First-principles data

compound; symmetry; method; remark; ω_max(Γ) [cm⁻¹]
BaHfSe3; P-1; HSE06; without LO-TO splitting; 229
tetragonal AgBaSeF; P4/nmm, #129; r2SCAN; without LO-TO splitting; 267
Ca3AlN3; P21/c; r2SCAN; without LO-TO splitting; 705